First-principles data

Task: estimate the Stillinger-Weber (force field) result for Zn2Cd2SSe2Te (Amm2).
Answer: unit-cell volume (16 atoms) 413.4 Å³ and volume per atom 25.84 Å³

Task: estimate the r2SCAN result for NaZn2InS4 (R-3m).
Answer: unit-cell volume (hexagonal axes) 489.6 Å³ and number of atoms in the cell 24

Task: estimate the r²SCAN+rVV10 result for Hf3Si2 (P4/mbm).
Answer: unit-cell volume (10 atoms) 177.9 Å³

Task: estimate the PBEsol result for HfTi3Ga2 (P-3m1).
Answer: unit-cell volume 98.10 Å³ and number of formula units Z 1

Task: estimate the HSE06 result for Sr2SbI (R-3m).
Answer: unit-cell volume (hexagonal axes) 484.7 Å³ and number of atoms in the cell 12

Task: estimate the SevenNet-0 (machine-learned potential) result for La3Y3Ta2O14 (Pm).
Answer: unit-cell volume (22 atoms) 316.0 Å³

Q: What does PET-OMat-S (machine-learned potential) give for Pb4SnS5 (I4/m)?
A: The unit-cell volume (20 atoms) is 532.7 Å³.

Q: What does PET-OMat-S (machine-learned potential) give for Co3Ga2Al (P4/mmm)?
A: The unit-cell volume is 71.06 Å³ and the number of formula units Z is 1.